DFT results

formula	symmetry	case	theory	remark	result	experiment
ordered AlAs0.25Sb0.75	Pmm2, #25	-	DFT (LDA)	-	formation energy -0.25 eV/atom	-
DyCrTeO6	P-31c	-	r2SCAN+U	-	electron density of states mass 0.89 m_e; effective density of conduction states at 300 K 2.1e+19 per cm³; distance to the next conduction band of its spin 0.00 eV; hole mass 4.5 m_e; hole density of states mass 5.5 m_e; effective density of valence states at 300 K 3.3e+20 per cm³	-
Na3Ca2WO6	C2/m	-	r2SCAN+U	-	formation energy -2.49 eV/atom	-
Ba2TeSe2	I4/mmm, #139	-	r2SCAN+rVV10	-	volume 34.1 Å³/atom	-
Mo2SbAs3O12	Pm, #6	-	hybrid DFT (HSE06)	-	calculated band gap 3.12 eV	-
SnAs4Se7	P-3m1	-	r2SCAN+rVV10	has imaginary modes; without LO-TO splitting	highest zone-center phonon frequency 245 cm-1	-
Sc4GeTe3	Cmmm, #65	-	DFT (r2SCAN)	-	plasma energy 3.2 eV; root mean square Fermi speed 0.44 ×10⁶ m/s; states of both spins at Fermi level 0.51 per eV per atom; electron phonon coupling lambda 0.27; transport electron phonon coupling 0.32; phonon energy below which half of the transport coupling lies 20 meV	-
Zr6FeN4	Cmcm, #63	-	DFT (r2SCAN)	-	formation energy -1.45 eV/atom	-
Sc2Zr2O	Fd-3m	-	r2SCAN+rVV10	-	formation energy -1.03 eV/atom	-
CoCuBa2N2	P42/mnm, #136	-	DFT (r2SCAN)	-	net magnetic moment 0.00 μB/atom	-
RuInI6	C2, #5	-	r2SCAN+rVV10	-	nearest neighbours (Ru–I) 2.69 Å; nearest neighbours (In–I) 2.91 Å	-
Ni2Al2O5	Pmma	-	r2SCAN+U	-	net magnetic moment 0.00 μB/atom	-
manganic oxide	P-31c, #163	-	r2SCAN+U	-	formation energy -1.97 eV/atom	Mn2O3 (cubic, Ia-3): formation enthalpy -958 kJ/mol, or -1.99 eV/atom (298 K)
WV2S6	C2/m, #12	-	r2SCAN+rVV10	-	largest spin moment within a sphere 0.86 μB	-
zinc blende copper monofluoride	-	-	optB88-vdW	-	calculated band gap 0.00 eV	-
HfNbS4	P-6m2, #187	-	HSE06+D3(BJ)	-	lowest optical phonon at the zone centre (negative if imaginary) 27.22 cm⁻¹	-
In2ZnRh4Ni	P4/mmm, #123	-	DFT (r2SCAN)	-	mean Bader charge (Ni) 0.27 e; mean Bader charge (Rh) -0.54 e; mean Bader charge (Zn) 0.46 e; mean Bader charge (In) 0.72 e	-
ZrRhAg2	I4/mmm	-	DFT-PBEsol	-	bulk modulus 163 GPa	-
Ba3GeO5	P4/ncc, #130	-	DFT (r2SCAN)	-	strongest infrared line 705 cm-1; strongest infrared line's intensity 1030 km/mol; total infrared intensity 5564 km/mol; highest polar longitudinal frequency 769 cm-1	-
CrScC2(10-13) surface	P63/mmc, #194	-	DFT (r2SCAN)	-	surface energy 2.24 J/m2	-
BaInGeF	P4/nmm	electrons	HSE06 + SOC	-	Seebeck coefficient at 600 K (doping 1e+18 per cm³) 5 μV/K; Seebeck coefficient at 600 K (doping 1e+19 per cm³) 5 μV/K	-
HfLa2Se5	Pnma, #62	-	hybrid DFT (HSE06)	-	calculated least direct gap 1.42 eV; calculated band gap with spin-orbit coupling 1.31 eV; calculated least direct gap with spin-orbit coupling 1.31 eV	-
Zn8PdSc3	R3m, #160	-	DFT (r2SCAN)	-	resistivity times mean free path along worst axis 20.1 ×10⁻¹⁶ Ω m²	-
Ca2CuO3	Immm	-	vdW-DF2	in its own antiferromagnetic order	net magnetic moment 0.00 μB/atom	-
lanthanum orthotellurate	P212121, #19	-	DFT (r2SCAN)	-	rms displacement along one axis at 0 K (La) 0.033 Å; rms displacement along one axis at 0 K (Te) 0.029 Å; rms displacement along one axis at 0 K (O) 0.059 Å	-
Nb10Ga6N	P-31m	-	DFT (r2SCAN)	-	electrons per atom (filled shells, Nb 4d) 4.1; band centre from the Fermi level (filled shells, Nb 4d) -2.13 eV; electrons per atom (filled shells, Ga 4s) 1.0; band centre from the Fermi level (filled shells, Ga 4s) -6.93 eV; electrons per atom (filled shells, Ga 4p) 2.3; band centre from the Fermi level (filled shells, Ga 4p) -2.55 eV	-
CrSO4F	C2/c, #15	-	r2SCAN+U	-	distance to the next valence band of its spin 0.15 eV	-
C8H16Mn3N6O16	P-1, #2	-	r2SCAN+U+rVV10	-	electrons per atom (filled shells, Mn 3d) 5.2; band centre from the valence band top (filled shells, Mn 3d) -2.47 eV; electrons per atom (filled shells, C 2p) 1.8; band centre from the valence band top (filled shells, C 2p) -6.38 eV; electrons per atom (filled shells, O 2p) 4.9; band centre from the valence band top (filled shells, O 2p) -5.05 eV	-
PdBaSb3	Cmcm, #63	-	r2SCAN+rVV10	-	states at the Fermi level per eV per atom of its element (Ba 5d) 0.22; states at the Fermi level per eV per atom of its element (Pd 4d) 0.30; states at the Fermi level per eV per atom of its element (Sb 5s) 0.059; states at the Fermi level per eV per atom of its element (Sb 5p) 0.40	-
PdTa	P4/mmm, #123	-	DFT-PBEsol	-	density of states within about 0.2 eV of the Fermi level 0.745 states/eV per atom; mean Fermi velocity 5.417 10⁵ m/s; shear modulus (Hill average) 86.86 GPa; Young's modulus (Hill average) 231.4 GPa; elastic constant C11 413.6 GPa; elastic constant C12 108.7 GPa	-
Nb5TcGe4	P4/m	-	DFT (r2SCAN)	the magnetic order is undecided	largest atomic moment 0.39 μB; magnetisation 0.00 T; size of the spin polarisation at Fermi level 0.00 %; lead of parallel spins over the best other order -1 meV per magnetic atom	-
Ga2Cu3Sb	P4/mmm, #123	-	AM05	-	formation energy 0.09 eV/atom	-